Simulation summary

Ba<sub>2</sub>CrNbS<sub>5</sub>O (No. 107) | r2SCAN meta-GGA (remark: not the ground state) | average volume per atom 21 A^3/atom